WC predicts that AgCu4NiSn2 (Pm) has a unit-cell volume of 116.5 Å³ and a number of atoms in the cell of 8.
GGA-PBE gives InF3 (indium fluoride) (Pm-3m) a unit-cell volume (Z = 1) of 73.04 Å³.
SevenNet-0 (machine-learned potential) predicts that ScBN2 (R-3m) has a unit-cell volume (hexagonal axes, 24 atoms) of 193.8 Å³.
MACE-MPA-0+D3(BJ) (machine-learned potential) gives CO2 (carbon dioxide) (Pa-3) a unit-cell volume (Z = 4) of 208.0 Å³.